Calculated properties

GeSiSe<sub>3</sub> in P-31m, trigonal by r2SCAN+rVV10 => F<sub>vib</sub> including zero-point energy at 50 K 32 meV atom⁻¹, F<sub>vib</sub> including zero-point energy at 100 K 27 meV atom⁻¹, F<sub>vib</sub> including zero-point energy at 200 K 5 meV atom⁻¹, F<sub>vib</sub> including zero-point energy at 298 K -27 meV atom⁻¹, F<sub>vib</sub> including zero-point energy at 600 K -168 meV atom⁻¹, F<sub>vib</sub> including zero-point energy at 1000 K -413 meV atom⁻¹
Rb2ZnGeSe4 in I-42m by r2SCAN+rVV10 => F<sub>vib</sub> including zero-point energy at 50 K 23 meV atom⁻¹, F<sub>vib</sub> including zero-point energy at 100 K 17 meV atom⁻¹, F<sub>vib</sub> including zero-point energy at 200 K -9 meV atom⁻¹, F<sub>vib</sub> including zero-point energy at 298 K -46 meV atom⁻¹, F<sub>vib</sub> including zero-point energy at 600 K -203 meV atom⁻¹, F<sub>vib</sub> including zero-point energy at 1000 K -471 meV atom⁻¹